Calculated properties

## chalcopyrite AgInS2 in I-42d
LDA results
volume of the unit cell (16 atoms): 369.0 Å³

## Sr2LaF8 in No. 71
PBEsol results
volume of the unit cell: 299.8 Å³
number of formula units Z: 2

## Co3Ni3Cu in No. 8
r²SCAN results
volume of the unit cell (Z = 2): 150.3 Å³
volume per atom: 10.73 Å³

## Hg2AsF6 in C2/m
r2SCAN+rVV10 results
volume of the unit cell: 284.2 Å³
number of formula units Z: 2

## Ga3AsP2O12 in No. 5
PBEsol results
volume of the unit cell (Z = 2): 477.0 Å³

## SnPTe3 in No. 2
r²SCAN results
volume of the unit cell (Z = 4): 646.4 Å³

## ZnBe3Se4 in No. 31
r2SCAN+rVV10 results
volume of the unit cell: 292.8 Å³
number of atoms in the cell: 16

## WRe2 in No. 164
MACE-MPA-0 (machine-learned potential) results
volume of the unit cell: 93.71 Å³
number of formula units Z: 2

## Ge2BiAsSe5 in No. 8
PET-OMat-S (machine-learned potential) results
volume of the unit cell: 487.4 Å³
number of atoms in the cell: 18

## RbAuI3 in C2/m
HSEsol results
volume of the unit cell: 806.4 Å³
number of atoms in the cell: 20

## Zr10MnW in P-1
PBEsol results
volume of the unit cell (12 atoms): 245.7 Å³

## TiVGe2Si2 in No. 22
r²SCAN results
volume of the unit cell: 340.7 Å³
number of formula units Z: 4
volume per atom: 14.20 Å³